We ran PET-OMat-S (machine-learned potential) on AlCr5 (#12) and found that its unit cell volume is 144.2 Å³ and its number of atoms in the cell is 12.
We ran r2SCAN on Rh2TiSc (#139) and found that its unit-cell volume (8 atoms) is 124.9 Å³ and its volume per atom is 15.61 Å³.
When PdNiSi2 (Pmc21) is calculated with PBE, the unit cell volume is 109.0 Å³ and the number of atoms in the cell is 8.
When Cs2InBiCl6 (P4/mmm) is calculated with PBEsol, the unit cell volume is 336.6 Å³ and the number of formula units Z is 1.